compound	symmetry	case	method	remark	work function φ [eV]	lab value
MoNiAu2(1 1 0)	P4mm, #99	5.8 Å thick film	r²SCAN+rVV10	-	4.88	-
Ca6O5F(0 1 0)	C2/m, #12	5.1 Å thick film	PBEsol	-	2.35	-
Y2SbSe(1 0 2)	Pmmn, #59	-	r2SCAN	-	3.08	-
HfN	P63/mmc	(10-10) surface	r2SCAN	-	3.92	HfN (Fm-3m): work function = 3.7 eV
Pt3Pd2Zn4(11-20)	P-3m1, #164	6.4 Å thick film	BLYP	-	4.52	-
ZrTi7N8	Fm-3m	(110) surface, ending in ZrTi3N4 over Ti4N4	r2SCAN	-	2.83	-
Cu6Zn6Al(1 0 0)	Fmm2, #42	-	r2SCAN	-	4.59	-
Ru2Sn3(1 0 0)	P-4c2, #116	outermost layer Sn, subsurface 2 Ru	r2SCAN	-	4.57	-
Bi10Se3(0001)	R-3m, #166	outermost layer Bi, subsurface Bi, Bi, Bi, Bi, Bi and Bi	r²SCAN+rVV10	-	4.01	-
ScNi8P2	C2/m	(001) surface, 20.2 Å film	PBEsol	-	4.71	-
RuIrO4(1 0 1)	I4_1md, #109	outermost layer a half layer of Ru, subsurface O and RuO2	r2SCAN	-	4.85	-
Hf4InGaN2(11-20)	P-6m2, #187	4.8 Å thick film	HISS	-	3.59	-
FeCoPd2	I4/mmm	(100) surface, 3.7 Å film	HSE06	doubtful: the cells may be in different spin or electronic states, so their differences needn't come from the stated change	4.69	-
Ag4TeS5(1 0 1)	I4/m, #87	outermost layer Ag, subsurface S, Ag, S and Te	r2SCAN	-	5.23	-
W3B2C2(21-30)	P6_3/mmc, #194	-	r2SCAN	-	4.76	-
Fe6Zn(01-15)	R-3m, #166	-	r2SCAN	-	3.83	-